Calculated properties

| formula | symmetry | functional | result |
|---|---|---|---|
| tetragonal RaCuSF | P4/nmm | r2SCAN | V$_{zz}$(S) -1.51 ×10²¹ V/m²; S quadrupolar asymmetry parameter η$_{Q}$ 0.00; modulus of the sulfur nuclear quadrupole coupling e²Qq/h 2.53 MHz; highest nuclear quadrupole resonance frequency of sulfur 1.26 MHz; V$_{zz}$(F) 1.40 ×10²¹ V/m²; F quadrupolar asymmetry parameter η$_{Q}$ 0.00 |
| trigonal NaAgTiCl$_{6}$ | P312 | r2SCAN+rVV10 | V$_{zz}$(Ti) -0.28 ×10²¹ V/m²; Ti quadrupolar asymmetry parameter η$_{Q}$ 0.00; modulus of the titanium nuclear quadrupole coupling e²Qq/h 1.68 MHz; highest nuclear quadrupole resonance frequency of titanium 0.360 MHz; V$_{zz}$(Cl) 7.97 ×10²¹ V/m²; Cl quadrupolar asymmetry parameter η$_{Q}$ 0.78 |
| monoclinic La$_{2}$RuGe | P2$_{1}$/m | r2SCAN | V$_{zz}$(Ru) -10.3 ×10²¹ V/m²; Ru quadrupolar asymmetry parameter η$_{Q}$ 0.68; modulus of the ruthenium nuclear quadrupole coupling e²Qq/h 114 MHz; highest nuclear quadrupole resonance frequency of ruthenium 31.9 MHz; V$_{zz}$(Ge) 4.06 ×10²¹ V/m²; Ge quadrupolar asymmetry parameter η$_{Q}$ 0.49 |
| monoclinic C$_{9}$H$_{15}$NO$_{3}$ | P2$_{1}$ | r2SCAN+rVV10 | V$_{zz}$(N) -7.76 ×10²¹ V/m²; N quadrupolar asymmetry parameter η$_{Q}$ 0.18; modulus of the nitrogen nuclear quadrupole coupling e²Qq/h 3.84 MHz; highest nuclear quadrupole resonance frequency of nitrogen 3.05 MHz |
| monoclinic Y$_{4}$As$_{2}$TeSe | P2/m | r2SCAN+rVV10 | V$_{zz}$(Te) 1.13 ×10²¹ V/m²; Te quadrupolar asymmetry parameter η$_{Q}$ 0.65; V$_{zz}$(Se) -1.04 ×10²¹ V/m²; Se quadrupolar asymmetry parameter η$_{Q}$ 0.47 |
| Mn2FeSn | Imm2 | r2SCAN | V$_{zz}$(Fe) -2.28 ×10²¹ V/m²; Fe quadrupolar asymmetry parameter η$_{Q}$ 0.65; V$_{zz}$(Sn) 2.53 ×10²¹ V/m²; Sn quadrupolar asymmetry parameter η$_{Q}$ 0.11 |
| Mg4PdIn2 | Cmmm | r2SCAN | V$_{zz}$(Pd) -2.86 ×10²¹ V/m²; Pd quadrupolar asymmetry parameter η$_{Q}$ 0.38; modulus of the palladium nuclear quadrupole coupling e²Qq/h 45.7 MHz; highest nuclear quadrupole resonance frequency of palladium 13.4 MHz; V$_{zz}$(In) -7.92 ×10²¹ V/m²; In quadrupolar asymmetry parameter η$_{Q}$ 0.83 |
| tetragonal double perovskite Ba$_{2}$YTaO$_{6}$ | - | r2SCAN | V$_{zz}$(Ba) -3.04 ×10²¹ V/m²; Ba quadrupolar asymmetry parameter η$_{Q}$ 0.00; modulus of the barium nuclear quadrupole coupling e²Qq/h 17.3 MHz; highest nuclear quadrupole resonance frequency of barium 8.67 MHz; V$_{zz}$(Y) 0.014 ×10²¹ V/m²; Y quadrupolar asymmetry parameter η$_{Q}$ 0.00 |
| rhombohedral NaPuSeS | R3m | r2SCAN | V$_{zz}$(Na) -0.062 ×10²¹ V/m²; Na quadrupolar asymmetry parameter η$_{Q}$ 0.19; modulus of the sodium nuclear quadrupole coupling e²Qq/h 0.155 MHz; highest nuclear quadrupole resonance frequency of sodium 0.078 MHz; V$_{zz}$(Se) -2.17 ×10²¹ V/m²; Se quadrupolar asymmetry parameter η$_{Q}$ 0.77 |
| orthorhombic Nb$_{2}$Rh$_{5}$Si | Pbam | r2SCAN | V$_{zz}$(Nb) -1.93 ×10²¹ V/m²; Nb quadrupolar asymmetry parameter η$_{Q}$ 0.94; modulus of the niobium nuclear quadrupole coupling e²Qq/h 15.0 MHz; highest nuclear quadrupole resonance frequency of niobium 2.31 MHz; V$_{zz}$(Si) 2.83 ×10²¹ V/m²; Si quadrupolar asymmetry parameter η$_{Q}$ 0.51 |
| tetragonal PaI$_{4}$Cl | I4/m | r2SCAN+rVV10 | V$_{zz}$(Cl) 8.67 ×10²¹ V/m²; Cl quadrupolar asymmetry parameter η$_{Q}$ 0.00; modulus of the chlorine nuclear quadrupole coupling e²Qq/h 17.1 MHz; highest nuclear quadrupole resonance frequency of chlorine 8.56 MHz |
| triclinic ZrTe$_{2}$At$_{2}$ | P$\bar{1}$ | r2SCAN+rVV10 | V$_{zz}$(Zr) -1.80 ×10²¹ V/m²; Zr quadrupolar asymmetry parameter η$_{Q}$ 0.60; modulus of the zirconium nuclear quadrupole coupling e²Qq/h 7.66 MHz; highest nuclear quadrupole resonance frequency of zirconium 2.17 MHz |
| orthorhombic Y$_{4}$NCl$_{6}$ | Pbam | r2SCAN+rVV10 | V$_{zz}$(N) -0.51 ×10²¹ V/m²; N quadrupolar asymmetry parameter η$_{Q}$ 0.08; modulus of the nitrogen nuclear quadrupole coupling e²Qq/h 0.252 MHz; highest nuclear quadrupole resonance frequency of nitrogen 0.194 MHz |
| Sc5PS4 | Immm | r2SCAN | V$_{zz}$(P) 0.52 ×10²¹ V/m²; P quadrupolar asymmetry parameter η$_{Q}$ 0.49 |
| monoclinic CsYCo$_{2}$Br$_{8}$ | C2/m | r2SCAN+U+rVV10 | V$_{zz}$(Cs) -5.46 ×10²¹ V/m²; Cs quadrupolar asymmetry parameter η$_{Q}$ 0.99; modulus of the cesium nuclear quadrupole coupling e²Qq/h 0.453 MHz; highest nuclear quadrupole resonance frequency of cesium 0.087 MHz; V$_{zz}$(Y) -1.56 ×10²¹ V/m²; Y quadrupolar asymmetry parameter η$_{Q}$ 0.00 |
| SrCaH4 | Pnma | r2SCAN | V$_{zz}$(Sr) 4.00 ×10²¹ V/m²; Sr quadrupolar asymmetry parameter η$_{Q}$ 0.32; modulus of the strontium nuclear quadrupole coupling e²Qq/h 29.5 MHz; highest nuclear quadrupole resonance frequency of strontium 4.87 MHz; V$_{zz}$(Ca) 1.92 ×10²¹ V/m²; Ca quadrupolar asymmetry parameter η$_{Q}$ 0.43 |
| orthorhombic FeCuZn | Pbcm | r2SCAN | V$_{zz}$(Fe) 2.69 ×10²¹ V/m²; Fe quadrupolar asymmetry parameter η$_{Q}$ 0.02; V$_{zz}$(Cu) -0.32 ×10²¹ V/m²; Cu quadrupolar asymmetry parameter η$_{Q}$ 0.47; modulus of the copper nuclear quadrupole coupling e²Qq/h 1.69 MHz; highest nuclear quadrupole resonance frequency of copper 0.878 MHz |
| tetragonal Sc$_{2}$HfPt$_{9}$ | P4/mmm | r2SCAN | V$_{zz}$(Sc) 0.15 ×10²¹ V/m²; Sc quadrupolar asymmetry parameter η$_{Q}$ 0.00; modulus of the scandium nuclear quadrupole coupling e²Qq/h 0.794 MHz; highest nuclear quadrupole resonance frequency of scandium 0.170 MHz; Hf quadrupolar asymmetry parameter η$_{Q}$ 0.00 |
| YAu3Al7 | R-3c | r2SCAN | V$_{zz}$(Y) 1.69 ×10²¹ V/m²; Y quadrupolar asymmetry parameter η$_{Q}$ 0.00 |
| tetragonal CaYPd | I4mm | r2SCAN | V$_{zz}$(Pd) 0.48 ×10²¹ V/m²; Pd quadrupolar asymmetry parameter η$_{Q}$ 0.00; modulus of the palladium nuclear quadrupole coupling e²Qq/h 7.58 MHz; highest nuclear quadrupole resonance frequency of palladium 2.28 MHz |
| orthorhombic Ra$_{2}$ZnBi$_{2}$ | Ibam | r2SCAN+rVV10 | V$_{zz}$(Bi) -33.7 ×10²¹ V/m²; Bi quadrupolar asymmetry parameter η$_{Q}$ 0.13; modulus of the bismuth nuclear quadrupole coupling e²Qq/h 344 MHz; highest nuclear quadrupole resonance frequency of bismuth 57.3 MHz |
| tetragonal CuGa$_{3}$As$_{2}$Te$_{2}$ | P$\bar{4}$m2 | r2SCAN+rVV10 | V$_{zz}$(Cu) -1.53 ×10²¹ V/m²; Cu quadrupolar asymmetry parameter η$_{Q}$ 0.00; modulus of the copper nuclear quadrupole coupling e²Qq/h 8.13 MHz; highest nuclear quadrupole resonance frequency of copper 4.06 MHz; V$_{zz}$(As) -1.41 ×10²¹ V/m²; As quadrupolar asymmetry parameter η$_{Q}$ 0.51 |
| monoclinic RbGeClF$_{2}$ | P2$_{1}$/m | r2SCAN+rVV10 | V$_{zz}$(Rb) 2.59 ×10²¹ V/m²; Rb quadrupolar asymmetry parameter η$_{Q}$ 0.24; modulus of the rubidium nuclear quadrupole coupling e²Qq/h 8.35 MHz; highest nuclear quadrupole resonance frequency of rubidium 4.21 MHz; V$_{zz}$(Ge) -17.4 ×10²¹ V/m²; Ge quadrupolar asymmetry parameter η$_{Q}$ 0.27 |
| tetragonal CoRhIr$_{2}$ | I$\bar{4}$m2 | r2SCAN | V$_{zz}$(Co) 4.94 ×10²¹ V/m²; modulus of the cobalt nuclear quadrupole coupling e²Qq/h 50.2 MHz; highest nuclear quadrupole resonance frequency of cobalt 10.7 MHz; V$_{zz}$(Rh) 1.49 ×10²¹ V/m²; Rh quadrupolar asymmetry parameter η$_{Q}$ 0.07 |